{"compound": "Al3Sn", "space_group": "I4/mmm", "method": "r²SCAN", "unit cell volume [Å³]": 149.8, "number of atoms in the cell": 8}
{"compound": "Cd₃IrO₆", "space_group": "Ia3̄, #206", "method": "r²SCAN", "unit cell volume (Z = 16) [Å³]": 2170}
{"compound": "MoSTe", "space_group": "F4̄3m, #216", "method": "PET-MAD-S 1.6 (machine-learned potential)", "unit cell volume (48 atoms) [Å³]": 1079}
{"compound": "Ti₇Cr₆", "space_group": "R3̄m, #166", "method": "PET-OMat-S (machine-learned potential)", "unit cell volume (hexagonal axes) [Å³]": 565.3, "number of formula units Z": 3}
{"compound": "Al₃GaTeSeS₂", "space_group": "P1, #1", "method": "DFT-LDA", "unit cell volume (16 atoms) [Å³]": 398.4}
{"compound": "bismuthinite (Bi₂S₃)", "space_group": "Pnma, #62", "method": "r²SCAN+D4", "unit cell volume [Å³]": 505.8, "number of atoms in the cell": 20}
{"compound": "Cu5V2O10", "space_group": "P-1", "method": "r²SCAN+U", "unit cell volume [Å³]": 205.2, "number of atoms in the cell": 17}
{"compound": "ZnSn2GeO4", "space_group": "Cm", "method": "rev-vdW-DF2", "unit cell volume (16 atoms) [Å³]": 264.1}
{"compound": "Al₂BiSb", "space_group": "P4̄m2, #115", "method": "PET-MAD-S 1.6 (machine-learned potential)", "unit cell volume [Å³]": 123.6, "number of formula units Z": 1, "volume per atom [Å³]": 30.89}
{"compound": "Hf₂CAs", "space_group": "P6₃/mmc, #194", "method": "r²SCAN", "unit cell volume [Å³]": 126.6, "number of atoms in the cell": 8}
{"compound": "HgGaSbTe", "space_group": "Pmn2₁, #31", "method": "HSE", "unit cell volume [Å³]": 254.8, "number of formula units Z": 2}
{"compound": "BaSn2S3", "space_group": "I4/mmm", "method": "r²SCAN", "unit cell volume [Å³]": 334.4, "number of atoms in the cell": 12, "volume per atom [Å³]": 27.87}
{"compound": "Pa₂Os₂Sn", "space_group": "P4/mbm, #127", "method": "r²SCAN", "unit cell volume (10 atoms) [Å³]": 210.1}
{"compound": "ordered Cs₀.₅Na₀.₅F", "space_group": "P4/mmm, #123", "method": "GGA-PBEsol", "unit cell volume [Å³]": 86.51, "number of atoms in the cell": 4}
{"compound": "SnHgSe2", "space_group": "Pmmn", "method": "rVV10", "unit cell volume (8 atoms) [Å³]": 233.6}
{"compound": "Sr2AgGa", "space_group": "Amm2", "method": "mBEEF", "unit cell volume (8 atoms) [Å³]": 258.4}